rhombohedral Rb2GeTeO6 [#146], (0001) facet / HSE06, as a correction to r²SCAN+rVV10 / surface ionisation energy by HSE06 4.13 eV / surface electron affinity by HSE06 -0.53 eV
tetragonal RaBaCuScO3Te [#129], (001) facet / HSE06, as a correction to r²SCAN+rVV10 (remark: about 1.0 eV more on a face of like energy) / surface ionisation energy by HSE06 2.47 eV / surface electron affinity by HSE06 at the most stable face 0.39 eV